DFT results

We ran PBEsol+DMFT at 600 K with a fixed double counting on CrMg₃Ru₂ (I4̄m2) (double counting: fixed, bands: pbesol, kelvin: 600) and found that its magnetic-ion character at the poorer band edge in DMFT, set to 0 if gapless or if a wide band determines the gap is 0.00 %.
When Co₂Cu₂H₅Ni₆ (R3̄m) is calculated with r²SCAN+DMFT at 600 K with a fixed double counting, the magnetic-ion character at the poorer band edge in DMFT, set to 0 if gapless or if a wide band determines the gap is 0.00 %.
We ran r²SCAN+DMFT at 600 K with a fixed double counting on α-iron disilicide (double counting: fixed, bands: r2scan, kelvin: 600) and found that its magnetic-ion character at the poorer band edge in DMFT, set to 0 if gapless or if a wide band determines the gap is 0.00 %.
We ran r²SCAN+DMFT at 600 K with a fixed double counting on Ir₆MnW₅ (Pmm2) (double counting: fixed, bands: r2scan, kelvin: 600) and found that its magnetic-ion character at the poorer band edge in DMFT, set to 0 if gapless or if a wide band determines the gap is 0.00 %.
When AlOTi₃ (Cmcm) is calculated with r²SCAN+DMFT at 600 K with a fixed double counting, the magnetic-ion character at the poorer band edge in DMFT, set to 0 if gapless or if a wide band determines the gap is 0.00 %.
When BaO₃V (P6₃/mmc) (double counting: following, bands: pbesol, kelvin: 600) is calculated with PBEsol+DMFT at 600 K, the magnetic-ion character at the poorer band edge in DMFT, set to 0 if gapless or if a wide band determines the gap is 0.00 %.
We ran r²SCAN+DMFT at 600 K with a fixed double counting on Mn8Ge (Fmmm) and found that its magnetic-ion character at the poorer band edge in DMFT, set to 0 if gapless or if a wide band determines the gap is 0.00 % and its mean long-time local moment on manganese in dynamical mean-field theory is 3.12 μB.
We ran r²SCAN+DMFT at 600 K with a fixed double counting on BaGeNi (Pnma) (double counting: fixed, bands: r2scan, kelvin: 600) and found that its magnetic-ion character at the poorer band edge in DMFT, set to 0 if gapless or if a wide band determines the gap is 0.00 %.
When FeRh3Bi8 (Cm) (double counting: fixed, bands: r2scan, kelvin: 600) is calculated with r²SCAN+DMFT at 600 K with a fixed double counting, the magnetic-ion character at the poorer band edge in DMFT, set to 0 if gapless or if a wide band determines the gap is 0.00 %.
When V5Pd2Au4 (I4/mmm) (double counting: fixed, bands: pbesol, kelvin: 600) is calculated with PBEsol+DMFT at 600 K with a fixed double counting, the magnetic-ion character at the poorer band edge in DMFT, set to 0 if gapless or if a wide band determines the gap is 0.00 %.
When Co₃GePd₃Si₂ (P6̄2m) (double counting: fixed, bands: pbesol, kelvin: 600) is calculated with PBEsol+DMFT at 600 K with a fixed double counting, the magnetic-ion character at the poorer band edge in DMFT, set to 0 if gapless or if a wide band determines the gap is 0.00 %.
When ordered W₀.₅Mo₀.₅Mn (Fm3̄m) is calculated with PBEsol+DMFT at 600 K with a fixed double counting, the magnetic-ion character at the poorer band edge in DMFT, set to 0 if gapless or if a wide band determines the gap is 0.00 %.
We ran PBEsol+DMFT at 600 K with a fixed double counting on Co9B (Cmcm) (double counting: fixed, bands: pbesol, kelvin: 600) and found that its magnetic-ion character at the poorer band edge in DMFT, set to 0 if gapless or if a wide band determines the gap is 0.00 %.
When FeGeRh₂ (I4/mmm) is calculated with PBEsol+DMFT at 600 K with a fixed double counting, the magnetic-ion character at the poorer band edge in DMFT, set to 0 if gapless or if a wide band determines the gap is 0.00 % and the mean long-time local moment on iron in dynamical mean-field theory is 2.80 μB.
We ran r²SCAN+DMFT at 600 K with a fixed double counting on CoGeNi₄Te₂ (R3̄m) (double counting: fixed, kelvin: 600) and found that its magnetic-ion character at the poorer band edge in DMFT, set to 0 if gapless or if a wide band determines the gap is 0.00 %.
When CrNb₆O₄ (P4/mmm) (double counting: following, bands: pbesol, kelvin: 600) is calculated with PBEsol+DMFT at 600 K, the magnetic-ion character at the poorer band edge in DMFT, set to 0 if gapless or if a wide band determines the gap is 0.00 %.
We ran PBEsol+DMFT at 600 K with a fixed double counting on Fe4GeP3 (Pm) (double counting: fixed, bands: pbesol, kelvin: 600) and found that its magnetic-ion character at the poorer band edge in DMFT, set to 0 if gapless or if a wide band determines the gap is 0.00 %.
We ran PBEsol+DMFT at 600 K on BaK₄Nb₅O₁₅ (C2/m) and found that its magnetic-ion character at the poorer band edge in DMFT, set to 0 if gapless or if a wide band determines the gap is 0.00 %.
We ran r²SCAN+DMFT at 600 K with a fixed double counting on AuPdV (Imm2) (double counting: fixed, bands: r2scan, kelvin: 600) and found that its magnetic-ion character at the poorer band edge in DMFT, set to 0 if gapless or if a wide band determines the gap is 0.00 %.
We ran r²SCAN+DMFT at 600 K with U = 4 eV and a fixed double counting on NiPd₆Sb (Fm3̄m) (u: 4.0, double counting: fixed, bands: r2scan, kelvin: 600) and found that its magnetic-ion character at the poorer band edge in DMFT, set to 0 if gapless or if a wide band determines the gap is 0.00 %.
When Fe3Rh4Al (P4/mmm) is calculated with r²SCAN+DMFT at 600 K with a fixed double counting, the magnetic-ion character at the poorer band edge in DMFT, set to 0 if gapless or if a wide band determines the gap is 0.00 % and the mean long-time local moment on iron in dynamical mean-field theory is 2.85 μB.
We ran r²SCAN+DMFT at 600 K with a fixed double counting on C₅Nb₂Ta₄ (C2/m) and found that its magnetic-ion character at the poorer band edge in DMFT, set to 0 if gapless or if a wide band determines the gap is 0.00 %.
When CoMnTi₂ (Fm3̄m) (double counting: fixed, bands: r2scan, kelvin: 600) is calculated with r²SCAN+DMFT at 600 K with a fixed double counting, the magnetic-ion character at the poorer band edge in DMFT, set to 0 if gapless or if a wide band determines the gap is 0.00 %.
When As₄BaK₃Nb₂ (Cm) (double counting: fixed, bands: r2scan, kelvin: 600) is calculated with r²SCAN+DMFT at 600 K with a fixed double counting, the magnetic-ion character at the poorer band edge in DMFT, set to 0 if gapless or if a wide band determines the gap is 0.00 %.
When Al₄Cu₂Fe₃Zn (Pmmm) (double counting: fixed, bands: pbesol, kelvin: 600) is calculated with PBEsol+DMFT at 600 K with a fixed double counting, the magnetic-ion character at the poorer band edge in DMFT, set to 0 if gapless or if a wide band determines the gap is 0.00 %.
When LiCoAsO4 (Pnma) is calculated with PBEsol+DMFT at 600 K, the magnetic-ion character at the poorer band edge in DMFT, set to 0 if gapless or if a wide band determines the gap is 26 %.
When BeCo₄Pd₆Pt₄ (I4/mmm) (double counting: fixed, bands: pbesol, kelvin: 600) is calculated with PBEsol+DMFT at 600 K with a fixed double counting, the magnetic-ion character at the poorer band edge in DMFT, set to 0 if gapless or if a wide band determines the gap is 0.00 %.
When L21 Pd₂SnTi (double counting: fixed, bands: r2scan, kelvin: 600) is calculated with r²SCAN+DMFT at 600 K with a fixed double counting, the magnetic-ion character at the poorer band edge in DMFT, set to 0 if gapless or if a wide band determines the gap is 0.00 %.
We ran PBEsol+DMFT at 600 K with a fixed double counting on CS₂V₃ (R3̄m) (double counting: fixed, bands: pbesol, kelvin: 600) and found that its magnetic-ion character at the poorer band edge in DMFT, set to 0 if gapless or if a wide band determines the gap is 0.00 %.
We ran r²SCAN+DMFT at 600 K with a fixed double counting on ordered W₀.₈₇₅Mo₀.₁₂₅ (R3̄m) and found that its magnetic-ion character at the poorer band edge in DMFT, set to 0 if gapless or if a wide band determines the gap is 0.00 %.
When Co₂LuMg (Pmma) (double counting: fixed, bands: pbesol, kelvin: 600) is calculated with PBEsol+DMFT at 600 K with a fixed double counting, the magnetic-ion character at the poorer band edge in DMFT, set to 0 if gapless or if a wide band determines the gap is 0.00 %.
We ran r²SCAN+DMFT at 600 K on Cu₃LaNi₄O₁₂ (Im3̄) and found that its magnetic-ion character at the poorer band edge in DMFT, set to 0 if gapless or if a wide band determines the gap is 0.00 %.